DFT results

## YbIrIn5 [P4/mmm]
r2SCAN meta-GGA results
density of states at the Fermi energy including spin-orbit interaction: 0.49 per eV per atom

## Y3Ir2PdSn3 [P-62m]
r2SCAN meta-GGA results
density of states at the Fermi energy including spin-orbit interaction: 0.39 per eV per atom

## La2Ni3GaSn4 [P-4m2]
r2SCAN meta-GGA results
density of states at the Fermi energy including spin-orbit interaction: 0.42 per eV per atom

## Nb2Sn [I4/mmm]
r2SCAN meta-GGA results
density of states at the Fermi energy including spin-orbit interaction: 0.42 per eV per atom

## YScPt2 [P4/mmm]
r2SCAN meta-GGA results
density of states at the Fermi energy including spin-orbit interaction: 0.55 per eV per atom
cohesive energy including spin-orbit coupling: 5.84 eV/atom

## W3MnB3 [Cmcm]
r2SCAN meta-GGA results
density of states at the Fermi energy including spin-orbit interaction: 0.41 per eV per atom
cohesive energy including spin-orbit coupling: 6.74 eV/atom

## CrPt9Zn2 [P4/mmm]
r2SCAN meta-GGA results
density of states at the Fermi energy including spin-orbit interaction: 0.91 per eV per atom
cohesive energy including spin-orbit coupling: 4.74 eV/atom

## Rh2PdSn [P4/mmm]
r2SCAN meta-GGA results
density of states at the Fermi energy including spin-orbit interaction: 0.89 per eV per atom